Calculated properties

r2SCAN+rVV10 gives Cs2LiCdBr5 (Cmc21) a mean Bader atomic volume of cesium of 37.9 Å3, a mean Bader atomic volume of lithium of 3.9 Å3, a mean Bader atomic volume of cadmium of 17.7 Å3 and a mean Bader atomic volume of bromine of 41.4 Å3.
r2SCAN gives V6W5Cr (Immm) a number of electrons in occupied 3d states per V atom of 3.9, a vanadium 3d band centre (filled states only, Fermi level at zero) of -1.63 eV, a number of electrons in occupied 5d states per W atom of 5.1, a tungsten 5d band centre (filled states only, Fermi level at zero) of -2.21 eV, a number of electrons in occupied 3d states per Cr atom of 5.1 and a chromium 3d band centre (filled states only, Fermi level at zero) of -1.72 eV.
r2SCAN gives Ni2Zn3Ge (Fd-3m) a bulk elastic modulus of 141 GPa.
r2SCAN predicts that CaPt2SnSb (P2_1/m) has an unscreened Drude plasma energy of 4.86 eV, a minimum principal-axis bare plasma energy ħω_p,min of 4.15 eV, a lowest plasmon frequency of 12.93 eV, a plasmonic figure of merit −ε′/ε″ at 633 nm of 0.40, a total solar absorptance of an opaque surface of 40 % and a luminous transmittance T_lum for a 10 nm thin film of 37 %.
HSE06, as a correction to r2SCAN+rVV10 predicts that the (001) surface plane of Hg2GeSe4 (I-4) has a surface IP (HSE06) of 5.76 eV and a surface hybrid-functional (HSE06) electron affinity at the most stable facet of 4.47 eV.
r2SCAN+U shifted to the HSE06 gap predicts that PaV(PO4)2 (P-3m1) has a refractive index for 589 nm light polarised normal to the c axis of 1.82 and a refractive index n in the crystallographic c direction at λ = 589 nm of 2.51.
r2SCAN+U predicts that KAcCoO4 (P2_1/m) has a minimum cobalt–oxygen bond distance d_min of 1.79 Å, a minimum actinium–oxygen bond distance d_min of 2.51 Å and a minimum potassium–oxygen bond distance d_min of 2.67 Å.
r2SCAN predicts that CaC2O4 (C2/m) has an elastic modulus c44 of 1.4 GPa, an elastic modulus c55 of 8.9 GPa, an elastic modulus c66 of 28.4 GPa, an elastic modulus c15 of -4.1 GPa, an elastic modulus c25 of -2.0 GPa and an elastic modulus c35 of -10.7 GPa.